Computed values

barium orthotitanate (Ba2TiO4) (Cmcm) by DFT (r2SCAN) => unit cell volume (28 atoms) 530.0 Å³
BaGa2Ge2O8 (C2/c) by DFT (r2SCAN) => unit cell volume 1644 Å³, number of formula units Z 8
CuZn2GaTe4 (I-42m) by DFT (PBEsol) => cell volume 437.0 Å³, number of formula units Z 2
CdAlGeN3 (P21) by SevenNet-l3i5 (machine-learned potential) => volume of the unit cell 149.9 Å³, number of atoms in the cell 12